Computed values

With r2SCAN meta-GGA, we obtain for F6 Ge2 Sr1 (space group #15) a mean Bader basin volume (Sr) of 17.1 Å³, a mean Bader basin volume (Ge) of 21.0 Å³ and a mean Bader basin volume (F) of 16.3 Å³.

Calculations on Cs2Li2PaSe4 (space group C2/m) with r2SCAN+rVV10 yield a mean Bader basin volume (Cs) of 37.9 Å³, a mean Bader basin volume (Li) of 3.7 Å³, a mean Bader basin volume (Pa) of 21.7 Å³ and a mean Bader basin volume (Se) of 39.8 Å³.

With r2SCAN meta-GGA, we obtain for Au6 In1 Zn8 (space group #148) a mean Bader basin volume (Au) of 22.8 Å³, a mean Bader basin volume (Zn) of 14.1 Å³ and a mean Bader basin volume (In) of 17.6 Å³.

With r2SCAN+U, we obtain for KSnMoF6 (space group P3) a mean Bader basin volume (K) of 18.4 Å³, a mean Bader basin volume (Sn) of 20.8 Å³, a mean Bader basin volume (Mo) of 13.8 Å³ and a mean Bader basin volume (F) of 14.5 Å³.

With r2SCAN meta-GGA, we obtain for O6 Po1 Tl6 (space group #148) a mean Bader basin volume (Tl) of 27.8 Å³, a mean Bader basin volume (Po) of 12.0 Å³ and a mean Bader basin volume (O) of 13.9 Å³.

With r2SCAN+U+rVV10, we obtain for CsTl2CrCl6 (space group P21/c) a mean Bader basin volume (Cs) of 38.8 Å³, a mean Bader basin volume (Tl) of 31.5 Å³, a mean Bader basin volume (Cr) of 9.2 Å³ and a mean Bader basin volume (Cl) of 30.1 Å³.

Calculations on C32H28Cu2N4O12 (space group #2) with r2SCAN+rVV10 yield a mean Bader basin volume (N) of 11.6 Å³, a mean Bader basin volume (H) of 5.5 Å³, a mean Bader basin volume (Cu) of 10.7 Å³, a mean Bader basin volume (C) of 9.1 Å³ and a mean Bader basin volume (O) of 16.0 Å³.

With r2SCAN+rVV10, we obtain for Np1 Rb3 S8 Sc3 (space group #166) a mean Bader basin volume (Rb) of 27.2 Å³, a mean Bader basin volume (Sc) of 10.3 Å³, a mean Bader basin volume (Np) of 18.7 Å³ and a mean Bader basin volume (S) of 31.3 Å³.